compound; symmetry; theory; result
triclinic C10H16Cl4CuN2; P1, #1; DFT-HSE06; size of the largest magnetic moment inside any copper atomic sphere 0.66 Bohr magnetons
tetragonal ScTiS; P4/nmm, #129; DFT-HSE06; size of the largest magnetic moment inside any titanium atomic sphere 0.79 Bohr magnetons
AgV2F12; P-1; DFT-HSE06; size of the largest magnetic moment inside any silver atomic sphere 0.65 Bohr magnetons
orthorhombic CoRuAlSi; Pmmm, #47; DFT-HSE06; size of the largest magnetic moment inside any cobalt atomic sphere 1.21 Bohr magnetons
trigonal YFe3(BO3)4; P3_121, #152; DFT-HSE06; size of the largest magnetic moment inside any iron atomic sphere 4.08 Bohr magnetons
monoclinic AgPtF6; C2/c, #15; DFT-HSE06; size of the largest magnetic moment inside any silver atomic sphere 0.63 Bohr magnetons
triclinic LaBi3Ni4O12; P1, #1; DFT-HSE06; size of the largest magnetic moment inside any nickel atomic sphere 1.69 Bohr magnetons
triclinic MnTi5(PO4)6; P1, #1; DFT-HSE06; "size of the largest magnetic moment inside any manganese atomic sphere 4.14 Bohr magnetons; size of the largest magnetic moment inside any titanium atomic sphere 1.26 Bohr magnetons"